{"formula": "Cl2CrFIn", "sg": "No. 123", "xc": "r2SCAN", "magnetic moment per atom [μ_B/atom]": 0.8}
{"formula": "AgBr13Mo6", "sg": "No. 2", "xc": "r2SCAN+U+rVV10", "magnetic moment per atom [μ_B/atom]": 0.0}
{"formula": "GaMn2S8Ti3", "sg": "No. 166", "case": "cell parameters taken from Mn2Cr3GaS8", "xc": "r2SCAN", "magnetic moment per atom [μ_B/atom]": 0.9}
{"formula": "CuOTl", "sg": "No. 62", "xc": "r2SCANh", "magnetic moment per atom [μ_B/atom]": 0.0}
{"formula": "Mg4Au3Ge", "sg": "P4/mmm", "xc": "r2SCAN", "magnetic moment per atom [μ_B/atom]": 0.0}
{"formula": "L12 FeNi3", "sg": "No. 221", "case": "-3% [110] uniaxial strain, lateral dimensions fixed", "xc": "PBEsol+SOC", "magnetic moment per atom [μ_B/atom]": 1.2, "experiment": "unstrained FeNi3 (Cu3Au type, Pm-3m): saturation moment per atom 1.2 μB (ordered, approximate)"}
{"formula": "KFeS2", "sg": "C2/c", "xc": "r2SCAN", "magnetic moment per atom [μ_B/atom]": 0.0}
{"formula": "Sc4Fe3Pd", "sg": "Cmmm", "xc": "r2SCAN", "magnetic moment per atom [μ_B/atom]": 0.6}
{"formula": "BiNiPt6", "sg": "No. 123", "xc": "HSE06", "remark": "doubtful: the run may have ended in a false, metastable or unconverged electronic or spin state", "magnetic moment per atom [μ_B/atom]": 0.3}
{"formula": "NiSe5Y6", "sg": "No. 12", "xc": "r2SCAN", "magnetic moment per atom [μ_B/atom]": 0.0}
{"formula": "Mg4MnPd5", "sg": "P4/mmm", "case": "(110) surface, 8.5 Å film", "xc": "HSE06", "remark": "not the ground state", "magnetic moment per atom [μ_B/atom]": 0.5}
{"formula": "FeNi6Pt", "sg": "No. 187", "xc": "r2SCAN", "magnetic moment per atom [μ_B/atom]": 1.0}